DFT results

HfNiAs2 (space group Pbam) was studied in PET-MAD, harmonic, on a structure that the potential relaxed and DFT didn't, where its first phononic band gap edge ratio from a machine-learned interatomic potential (upper/lower, 1 when there is no gap) equals 1, its zero-point energy from a machine-learned potential equals 29.9 meV per atom and its harmonic lattice entropy at 298 K from ML force field phonons equals 134.8 J/(mol K).
BaCuO3Y (space group Pbcm) was studied in PET-MAD, harmonic, on a structure that the potential relaxed and DFT didn't, where its first phononic band gap edge ratio from a machine-learned interatomic potential (upper/lower, 1 when there is no gap) equals 1.16, its zero-point energy from a machine-learned potential equals 49.0 meV per atom and its harmonic lattice entropy at 298 K from ML force field phonons equals 168.6 J/(mol K).
Within PET-MAD, harmonic, on a structure that the potential relaxed and DFT didn't, In2MgO5Sr (space group Cmcm) is found to have a first phononic band gap edge ratio from a machine-learned interatomic potential (upper/lower, 1 when there is no gap) of 1, a zero-point energy from a machine-learned potential of 57.1 meV per atom and a harmonic lattice entropy at 298 K from ML force field phonons of 192.6 J/(mol K).
Within PET-MAD, harmonic, on a structure that the potential relaxed and DFT didn't, GaSn5Sr (space group P3m1) is found to have a first phononic band gap edge ratio from a machine-learned interatomic potential (upper/lower, 1 when there is no gap) of 1.05, a zero-point energy from a machine-learned potential of 21.9 meV per atom and a harmonic lattice entropy at 298 K from ML force field phonons of 301.7 J/(mol K).